Simulation summary

According to a calculation of effective masses (r2SCAN on HSE06's structure, without spin-orbit coupling), CaIn2O4 (calcium indium oxide) [Pnma] has an energy separation between the VBM and the opposite-spin valence band edge of 0.00 eV.

At the r2SCAN+rVV10 level, Cr2NiTe2 [Ibam] shows a largest local spin moment inside an integration sphere of 3.32 μ_B and a total energy of the lowest non-AM ordering minus that of the lowest AM ordering of -250 meV per magnetic atom.

According to r2SCAN+U+rVV10, Ba2Cl8CrRb [P-1] has an antiferromagnetic-to-paramagnetic transition temperature of 1.9 K, a MFA critical temperature Tc of 5.1 K, a paramagnetic Curie temperature θp of -4.9 K, a magnon band width of 0.89 meV and a maximum magnon velocity of 0.77 km s⁻¹.

At the HSE06 level, InGaPSb [Pm] shows a calculated energy gap of 0.44 eV.

According to r2SCAN+rVV10, AlP (110)/MoO3 (100) has an interface separation energy of 0.96 J m⁻², a shortest distance across the interface of 1.67 angstrom and a potential step due to the interface dipole of -1.15 eV.

According to r2SCAN+rVV10, Ru2TaTe6 [C2/m] has an EFG tensor eigenvalue Vzz for Ru of 4.72 ×10²¹ V/m², an EFG asymmetry parameter η at the Ru site of 0.41, a size of the Ru NMR quadrupolar coupling CQ of 52.5 MHz, a position of the highest-frequency peak in the ruthenium NQR spectrum of 15.3 MHz, an EFG tensor eigenvalue Vzz for Ta of -18.5 ×10²¹ V/m² and an EFG asymmetry parameter η at the Ta site of 0.37.

At the r2SCAN level, MgCrO4 (magnesium chromate(VI)) [Cmcm] (at 300 K) shows a third-order force as a percentage of the second-order force for classical thermal displacements of 13, a percent of heat-carrying phonon scattering due to four-phonon processes of 8 and a percentage contribution of tunneling to thermal conductivity of 3.

According to HSE06, AgTa3O8 [P21/c] has a calculated min. direct gap of 3.88 eV, a calculated energy gap including spin-orbit interaction of 3.71 eV and a calculated spin-orbit-corrected direct band-gap energy of 3.79 eV.

At the r2SCAN level, CoPt2Sn4 [R-3m] shows a heat of formation of -0.32 eV/atom.

According to r2SCAN, GeMn6V [P4/mmm] has an average interband contribution to Im(ε) in the 800–2500 nm range of 24.

According to r2SCAN, a chalcopyrite BCuSe2(110) slab [I-42d] (terminated by Se over CuB) has a surface energy γ of 0.29 J m⁻².

According to TASK, TlCaSbCl6 [P312] (on the lattice of CsCaSbCl6) (remark: doubtful) has an electron effective mass m* of 2.04 m₀.

According to r2SCAN+rVV10, ordered MgSe0.5S0.5 [P-4m2] has a static εr of 6.4.

According to HSE06, SnSi3 [Pmmn] (-3% uniaxial strain along [010]) has a calculated energy gap of 0.86 eV.

According to r2SCAN, W62Si38 glass (at.%) (remark: a learned potential made the glass) has a harmonic specific heat at 500 K of 0.192 J/g·K and a harmonic specific heat at 600 K of 0.195 J/g·K.

According to r2SCAN, AsLi18N17Zr9 [P3m1] has a heat of formation of -1.24 eV/atom.